First-principles data

r²SCAN predicts that CaZn6Ge2 (No. 123) has a N_3d(E_F) of Ca in states/(eV·Ca atom) of 0.22, a N_3d(E_F) of Zn in states/(eV·Zn atom) of 0.007, a N_4s(E_F) of Ge in states/(eV·Ge atom) of 0.041 and a N_4p(E_F) of Ge in states/(eV·Ge atom) of 0.26.
r²SCAN gives CaCu2GaAl (No. 129) a N_3d(E_F) of Ca in states/(eV·Ca atom) of 0.47, a N_3d(E_F) of Cu in states/(eV·Cu atom) of 0.10, a N_4s(E_F) of Ga in states/(eV·Ga atom) of 0.051, a N_4p(E_F) of Ga in states/(eV·Ga atom) of 0.46 and a N_3p(E_F) of Al in states/(eV·Al atom) of 0.66.
r²SCAN predicts that CeIr3Si2 (No. 74) has a N_5d(E_F) of Ce in states/(eV·Ce atom) of 0.21, a N_4f(E_F) of Ce in states/(eV·Ce atom) of 2.14, a N_5d(E_F) of Ir in states/(eV·Ir atom) of 0.15 and a N_3p(E_F) of Si in states/(eV·Si atom) of 0.075.
r²SCAN predicts that CuNb2Te4 (No. 12) has a N_3d(E_F) of Cu in states/(eV·Cu atom) of 0.18, a N_4d(E_F) of Nb in states/(eV·Nb atom) of 0.94, a N_5s(E_F) of Te in states/(eV·Te atom) of 0.017 and a N_5p(E_F) of Te in states/(eV·Te atom) of 0.29.
r²SCAN predicts that Co2PtSi4 (No. 166) has a N_3d(E_F) of Co in states/(eV·Co atom) of 0.65, a N_5d(E_F) of Pt in states/(eV·Pt atom) of 0.26 and a N_3p(E_F) of Si in states/(eV·Si atom) of 0.26.
r²SCAN gives Zr2Co5AlB2 (No. 127) a N_4d(E_F) of Zr in states/(eV·Zr atom) of 0.43, a N_3d(E_F) of Co in states/(eV·Co atom) of 0.35, a N_3p(E_F) of Al in states/(eV·Al atom) of 0.10 and a N_2p(E_F) of B in states/(eV·B atom) of 0.12.
r²SCAN predicts that RuPtCuSi (F-43m) has a N_4d(E_F) of Ru in states/(eV·Ru atom) of 0.69, a N_5d(E_F) of Pt in states/(eV·Pt atom) of 0.20, a N_3d(E_F) of Cu in states/(eV·Cu atom) of 0.17 and a N_3p(E_F) of Si in states/(eV·Si atom) of 0.098.
r²SCAN predicts that Mg13Ga16 (No. 217) has a N_4s(E_F) of Ga in states/(eV·Ga atom) of 0.13 and a N_4p(E_F) of Ga in states/(eV·Ga atom) of 0.35.
r²SCAN gives La3PdSi3 (No. 44) a N_5d(E_F) of La in states/(eV·La atom) of 0.73, a N_4f(E_F) of La in states/(eV·La atom) of 0.069, a N_4d(E_F) of Pd in states/(eV·Pd atom) of 0.11 and a N_3p(E_F) of Si in states/(eV·Si atom) of 0.22.
r²SCAN gives Ru4IrGa5 (No. 123) a N_4d(E_F) of Ru in states/(eV·Ru atom) of 1.42, a N_5d(E_F) of Ir in states/(eV·Ir atom) of 0.34, a N_4s(E_F) of Ga in states/(eV·Ga atom) of 0.019 and a N_4p(E_F) of Ga in states/(eV·Ga atom) of 0.12.
r²SCAN gives YMgNi2Ge2 (No. 164) a N_4d(E_F) of Y in states/(eV·Y atom) of 0.63, a N_3d(E_F) of Ni in states/(eV·Ni atom) of 0.56, a N_4s(E_F) of Ge in states/(eV·Ge atom) of 0.020 and a N_4p(E_F) of Ge in states/(eV·Ge atom) of 0.47.
r²SCAN predicts that Zr5Fe4Co (No. 123) has a N_4d(E_F) of Zr in states/(eV·Zr atom) of 0.43, a N_3d(E_F) of Fe in states/(eV·Fe atom) of 0.39 and a N_3d(E_F) of Co in states/(eV·Co atom) of 0.29.
r²SCAN gives In (indium) (No. 213) a N_5s(E_F) of In in states/(eV·In atom) of 0.12 and a N_5p(E_F) of In in states/(eV·In atom) of 0.27.
r²SCAN gives Zr2GeN (No. 194) a N_4d(E_F) of Zr in states/(eV·Zr atom) of 0.55, a N_4s(E_F) of Ge in states/(eV·Ge atom) of 0.022, a N_4p(E_F) of Ge in states/(eV·Ge atom) of 0.30 and a N_2p(E_F) of N in states/(eV·N atom) of 0.071.
r²SCAN predicts that Mg2Si (Pnma) has a N_3p(E_F) of Si in states/(eV·Si atom) of 0.26.
r²SCAN gives Y5Ir4Ag (No. 123) a N_4d(E_F) of Y in states/(eV·Y atom) of 0.29, a N_5d(E_F) of Ir in states/(eV·Ir atom) of 0.21 and a N_4d(E_F) of Ag in states/(eV·Ag atom) of 0.041.
r²SCAN gives Ta2CoNi6 (No. 12) a N_5d(E_F) of Ta in states/(eV·Ta atom) of 0.49, a N_3d(E_F) of Co in states/(eV·Co atom) of 0.93 and a N_3d(E_F) of Ni in states/(eV·Ni atom) of 0.62.
r²SCAN predicts that Ca6MgIn3 (No. 11) has a N_3d(E_F) of Ca in states/(eV·Ca atom) of 0.36, a N_5s(E_F) of In in states/(eV·In atom) of 0.026 and a N_5p(E_F) of In in states/(eV·In atom) of 0.31.
r²SCAN predicts that Ba6NiAgAu2 (No. 146) has a N_5d(E_F) of Ba in states/(eV·Ba atom) of 0.67, a N_3d(E_F) of Ni in states/(eV·Ni atom) of 0.14, a N_4d(E_F) of Ag in states/(eV·Ag atom) of 0.016 and a N_5d(E_F) of Au in states/(eV·Au atom) of 0.022.
r²SCAN gives MgPd14Au (No. 38) a N_4d(E_F) of Pd in states/(eV·Pd atom) of 1.13 and a N_5d(E_F) of Au in states/(eV·Au atom) of 0.27.
r²SCAN gives Ca2ZrIr3 (P63/mmc) a N_3d(E_F) of Ca in states/(eV·Ca atom) of 0.34, a N_4d(E_F) of Zr in states/(eV·Zr atom) of 0.94 and a N_5d(E_F) of Ir in states/(eV·Ir atom) of 0.74.
r²SCAN predicts that NiRh4Pt3 (No. 139) has a N_3d(E_F) of Ni in states/(eV·Ni atom) of 1.10, a N_4d(E_F) of Rh in states/(eV·Rh atom) of 1.42 and a N_5d(E_F) of Pt in states/(eV·Pt atom) of 0.87.
r²SCAN gives MnCoGe (No. 189) a N_3d(E_F) of Mn in states/(eV·Mn atom) of 0.24, a N_3d(E_F) of Co in states/(eV·Co atom) of 0.21, a N_4s(E_F) of Ge in states/(eV·Ge atom) of 0.049 and a N_4p(E_F) of Ge in states/(eV·Ge atom) of 0.24.
r²SCAN gives Ag5Zn6Ga (No. 71) a N_4d(E_F) of Ag in states/(eV·Ag atom) of 0.033, a N_3d(E_F) of Zn in states/(eV·Zn atom) of 0.005, a N_4s(E_F) of Ga in states/(eV·Ga atom) of 0.078 and a N_4p(E_F) of Ga in states/(eV·Ga atom) of 0.38.
r²SCAN predicts that Ca2MgCu3 (No. 166) has a N_3d(E_F) of Ca in states/(eV·Ca atom) of 0.61 and a N_3d(E_F) of Cu in states/(eV·Cu atom) of 0.070.
r²SCAN predicts that Cu5Si (pentacopper silicide) (No. 65) has a N_3d(E_F) of Cu in states/(eV·Cu atom) of 0.11 and a N_3p(E_F) of Si in states/(eV·Si atom) of 0.54.
r²SCAN predicts that MgHf4Ir5 (P4/mmm) has a N_5d(E_F) of Hf in states/(eV·Hf atom) of 0.44 and a N_5d(E_F) of Ir in states/(eV·Ir atom) of 0.47.
r²SCAN predicts that SrIrO4 (No. 57) has a N_4d(E_F) of Sr in states/(eV·Sr atom) of 0.011, a N_5d(E_F) of Ir in states/(eV·Ir atom) of 0.26 and a N_2p(E_F) of O in states/(eV·O atom) of 0.097.
r2SCAN+rVV10 gives La4BiTe3 (R-3m) a N_5d(E_F) of La in states/(eV·La atom) of 0.82, a N_4f(E_F) of La in states/(eV·La atom) of 0.19, a N_6s(E_F) of Bi in states/(eV·Bi atom) of 0.003, a N_6p(E_F) of Bi in states/(eV·Bi atom) of 0.092, a N_5s(E_F) of Te in states/(eV·Te atom) of 0.004 and a N_5p(E_F) of Te in states/(eV·Te atom) of 0.068.
r²SCAN predicts that Ca2Mg3Pd (No. 166) has a N_3d(E_F) of Ca in states/(eV·Ca atom) of 0.64 and a N_4d(E_F) of Pd in states/(eV·Pd atom) of 0.14.
r²SCAN gives Fe2Ni (Cmcm) a N_3d(E_F) of Fe in states/(eV·Fe atom) of 0.59 and a N_3d(E_F) of Ni in states/(eV·Ni atom) of 0.63.
r²SCAN predicts that AgGaAl4 (No. 13) has a N_4d(E_F) of Ag in states/(eV·Ag atom) of 0.072, a N_4s(E_F) of Ga in states/(eV·Ga atom) of 0.13, a N_4p(E_F) of Ga in states/(eV·Ga atom) of 0.22 and a N_3p(E_F) of Al in states/(eV·Al atom) of 0.25.